| Compound | Space group | Functional | Remark | Result |
|---|---|---|---|---|
| CaHCl₃ | P2₁/c, No. 14 | r2SCAN+rVV10 | - | cell volume V 421.0 Å³; number of atoms in the cell 20 |
| InAlSb₂ | R3m, No. 160 | PET-OMAD-S+D3(BJ) (machine-learned potential) | - | cell volume (hexagonal axes) 367.5 Å³; number of atoms in the cell 12 |
| CuAl7 | Pmmm | r2SCAN+SOC | - | volume of the conventional unit cell (Z = 1) 122.5 Å³ |
| Hf2Fe5AlB2 | P4/mbm | r2SCAN | - | conventional cell volume (20 atoms) 231.8 Å³; volume per atom 11.59 Å³ |
| Sr₂HfZrO₆ | I4/m, No. 87 | SevenNet-0 (machine-learned potential) | - | volume of the conventional unit cell 283.0 Å³; number of formula units Z 2; volume per atom 14.15 Å³ |
| Cs₂CuGaAs₂ | P4₂/m, No. 84 | r2SCAN+rVV10 | - | volume of the unit cell 370.7 Å³; number of formula units Z 2; volume per atom 30.89 Å³ |
| AgPt2Zn2Ga2 | R-3m | r2SCAN | - | unit cell volume (hexagonal axes, 21 atoms) 333.5 Å³ |
| CoIr₂Zn | R3m, No. 160 | r2SCAN | - | volume of the conventional unit cell (hexagonal axes, 12 atoms) 160.1 Å³ |
| iron orthoniobate | P2₁2₁2, No. 18 | r2SCAN+U | - | unit cell volume (12 atoms) 131.9 Å³ |
| MgAs₂Cl₂ | R-3m, No. 166 | HSE06+D3 | - | conventional cell volume (hexagonal axes) 342.4 Å³; number of atoms in the cell 15 |
| SrBiO₃ | C2/m, No. 12 | HSE06 | - | conventional cell volume 310.8 Å³; number of formula units Z 4 |
| Mn₃Sn | I4/mmm, No. 139 | PBE | - | unit cell volume 114.8 Å³; number of atoms in the cell 8 |
| Ca2CuNiN2 | Pmmm | r2SCAN | - | cell volume V 89.22 Å³; number of atoms in the cell 6; volume per atom 14.87 Å³ |
| Ta₂NbSi₃C₆ | P3m1, No. 156 | r2SCAN+D3(BJ) | - | cell volume 145.7 Å³; number of formula units Z 1; volume per atom 12.14 Å³ |
| B₂SbP | I-42d, No. 122 | r2SCAN | - | unit-cell volume 231.8 Å³; number of formula units Z 4 |
| Ba2Zn4Bi3P | C222 | PBEsol | - | cell volume V (20 atoms) 507.3 Å³ |
| Ba₂SmMoO₆ | Fm-3m, No. 225 | PBE | - | conventional cell volume 624.4 Å³; number of atoms in the cell 40 |
| tetragonal tungsten disilicide | I4/mmm, No. 139 | r2SCAN | - | volume of the conventional unit cell 80.52 Å³; number of formula units Z 2; volume per atom 13.42 Å³ |
| AgAlSiTeSe₃ | P1, No. 1 | MACE-MPA-0 (machine-learned potential) | - | unit-cell volume 189.9 Å³; number of atoms in the cell 7 |
| CsCl-type YAl | - | BEEF-vdW | - | unit-cell volume (Z = 1) 46.55 Å³; volume per atom 23.27 Å³ |
| Ag3SbO3 | R3c | PBEsol | - | unit cell volume (hexagonal axes) 605.5 Å³; number of atoms in the cell 42; volume per atom 14.42 Å³ |
| Ag₂AuCu₅ | Cmmm, No. 65 | EAM (force field) | doubtful: it relaxed to a cell whose proportions differ from the given one's by over 8% | unit cell volume (16 atoms) 225.5 Å³ |
| Y₄CuO₇ | C2/m, No. 12 | PBEsol | - | unit cell volume (Z = 2) 303.2 Å³ |
| RhPtAl₂ | P4/mmm, No. 123 | PBE | - | unit cell volume (4 atoms) 56.56 Å³ |